[r2SCAN] Zn2HfO4 (C2/m, #12): S_vib(50 K) = 13.3 J/(mol K), S_vib(100 K) = 43.4 J/(mol K), S_vib(200 K) = 103.6 J/(mol K), S_vib(298 K) = 153.3 J/(mol K), S_vib(600 K) = 260.4 J/(mol K), S_vib(1000 K) = 345.8 J/(mol K)
[harmonic phonons in HSE06 (with PBEsol+U's Born charges)] NdVO3 (P21/m, #11): HSE06 vibrational entropy S_vib at 298 K = 98.5 J/(mol K), lattice heat capacity at 298 K from HSE06 harmonic phonons = 98.5 J/(mol K), first phononic band gap edge ratio ω_top/ω_bottom from HSE06 (1 when there is no gap) = 1.11, HSE06 hybrid-functional frequency of the top Gamma-point mode excluding the LO shift = 712 cm-1, minimum phonon frequency ω_min from the HSE06 hybrid functional (negative if imaginary, otherwise 0) = 0 cm-1, lowest zone-center optical phonon frequency (HSE06, imaginary shown as negative) = 93 cm-1
[PBEsol+DMFT] MgZrNi2 (Amm2), (010) surface, 5.0 Å film: electronic specific heat coefficient = 9.520 mJ/(mol K²)
[a learned potential, harmonic, on a structure that the potential relaxed and DFT didn't] NaMnVO4 (R-3, #148): edge ratio ν_high/ν_low of the lowest-lying vibrational band gap predicted by an ML potential (1 for a gapless spectrum) = 1.04, zero-point energy from a machine-learned potential = 64.2 meV/atom, vibrational entropy at 298 K from a machine-learning potential = 157.5 J/(mol K)
[r2SCAN+rVV10] Tl3U3NpS8 (R-3m, #166): energy above the hull (EAH) = 53 meV/atom, E_coh = 5.10 eV/atom, density of states at the Fermi level = 0.23 per eV per atom, bare linear specific-heat coefficient γb = 8.1 mJ/(mol K²), density = 7.10 g/cm3, SOC-corrected formation energy = -1.399 eV/atom
[PBEsol+DMFT] Zr2OsCo (R-3m), +3% biaxial strain in the (110) plane, other dimensions held (remark: not the ground state): electronic specific heat coefficient = 23.220 mJ/(mol K²)
[r2SCAN] Na3Pb2TcO6 (C2/m, #12): energy above the hull (EAH) = 105 meV/atom, E_coh = 4.18 eV/atom, density of states at the Fermi level = 0.14 per eV per atom, bare linear specific-heat coefficient γb = 4.1 mJ/(mol K²), density = 6.65 g/cm3, SOC-corrected formation energy = -1.457 eV/atom
[r2SCAN] ScAlIrO6 (P-31c, #163): S_vib(50 K) = 5.4 J/(mol K), S_vib(100 K) = 25.2 J/(mol K), S_vib(200 K) = 81.9 J/(mol K), S_vib(298 K) = 137.7 J/(mol K), S_vib(600 K) = 267.3 J/(mol K), S_vib(1000 K) = 375.3 J/(mol K)
[r2SCAN+rVV10] BaLu2Te4 (Pnma, #62): S_vib(50 K) = 59.5 J/(mol K), S_vib(100 K) = 146.3 J/(mol K), S_vib(200 K) = 256.9 J/(mol K), S_vib(298 K) = 324.8 J/(mol K), S_vib(600 K) = 445.2 J/(mol K), S_vib(1000 K) = 534.1 J/(mol K)
[r2SCAN] ordered Ba0.25Sr0.75NbO3 (P4/mmm, #123): energy above the hull (EAH) = 3 meV/atom, E_coh = 6.46 eV/atom, density of states at the Fermi level = 0.25 per eV per atom, bare linear specific-heat coefficient γb = 2.90 mJ/(mol K²), density = 6.01 g/cm3
[r2SCAN] Th2Mn2Si2C (C2/m): energy above the hull (EAH) = 0.0 meV/atom, E_coh = 5.63 eV/atom, density of states at the Fermi level = 0.57 per eV per atom, bare linear specific-heat coefficient γb = 9.38 mJ/(mol K²), density = 8.44 g/cm3, SOC-corrected formation energy = -0.590 eV/atom
[PET-OMAD-S (machine-learned potential)] MgHfPd2 (Fm-3m, #225): frequency of the lowest Γ-point optical mode (negative values denote imaginary frequencies) = 98.19 cm-1, orientation-averaged linear thermal expansion coefficient αL(300 K) = 12.45 ppm/°C, Grüneisen γ(300 K) = 2.082, constant-pressure heat capacity at 300 K = 97.36 J/(mol K), absolute entropy at 298.15 K = 154.36 J/(mol K)